Calculated properties

Within r2SCAN, TaYCa2O6 in I4/m, #87 is found to have a volume of the unit cell of 267.8 Å³, a number of formula units Z of 2 and a volume per atom of 13.39 Å³. bismuth triborate in C2, #5 was studied in r2SCAN+rVV10, where its volume of the unit cell (20 atoms) equals 216.2 Å³. Within SCAN, Nb2GaC in R3m is found to have a volume of the unit cell (hexagonal axes, Z = 3) of 173.6 Å³ and a volume per atom of 14.46 Å³. Within EAM (force field), MoPt3Co2 in P-6m2 is found to have a volume of the unit cell of 81.81 Å³ and a number of atoms in the cell of 6. Within PET-OMat-S (machine-learned potential), BaSrHf2O6 in P4/mmm is found to have a volume of the unit cell of 144.9 Å³ and a number of formula units Z of 1. rock salt hafnium nitride in Fm-3m, #225 was studied in r2SCAN, where its volume of the unit cell (8 atoms) equals 91.82 Å³ and its volume per atom equals 11.48 Å³. Within PBEsol, PaLaBa2O6 in Fm-3m, #225 is found to have a volume of the unit cell (40 atoms) of 724.7 Å³. Within PBEsol, Sr4Se3 in R-3m, #166 is found to have a volume of the unit cell (hexagonal axes, Z = 3) of 702.7 Å³. NdH2Cl in R-3m, #166 was studied in r2SCAN+rVV10, where its volume of the unit cell (hexagonal axes) equals 386.2 Å³ and its number of formula units Z equals 6. Within PBEsol, AlPd3CoNi in P-6m2, #187 is found to have a volume of the unit cell of 79.32 Å³ and a number of formula units Z of 1. wurtzite AlN in P63mc was studied in r2SCAN, where its volume of the unit cell equals 41.60 Å³ and its number of formula units Z equals 2. Within PBEsol, antifluorite magnesium germanide is found to have a volume of the unit cell of 257.6 Å³ and a number of formula units Z of 4. Within r2SCAN+SOC, La6InGa2 in P-62m is found to have a volume of the unit cell of 283.7 Å³ and a number of formula units Z of 1. ScAlNa2Se4 in P2/m, #10 was studied in HSE06, where its volume of the unit cell (8 atoms) equals 176.6 Å³. Ga3Zr8Si5Te8 in P-4m2 was studied in r2SCAN, where its volume of the unit cell (Z = 1) equals 560.2 Å³. GaYN2 in P4/mmm, #123 was studied in PBEsol, where its volume of the unit cell equals 49.73 Å³, its number of formula units Z equals 1 and its volume per atom equals 12.43 Å³.